Computed values

compound & space group & functional & energy of the top of the occupied d states [eV] \\
\hline
AlAu & C2/m & DFT (r2SCAN) & -4.14 \\